Task: estimate the DFT-PBEsol result for In substituting for Ag (4-fold site) in Ba2Ag3GaSn4 in P-4m2 (1 in 12).
Answer: substitution energy -0.18 eV

Task: estimate the DFT-HSE06 result for a Lu dopant on an Y site in Y₃AlO in Pm-3m (substitution level 1/24).
Answer: substitution energy 0.21 eV